{"formula": "Mg3B2N4 (110) surface", "sg": "P2/c", "xc": "DFT (r2SCAN)", "surface energy γ [J/m2]": 0.9}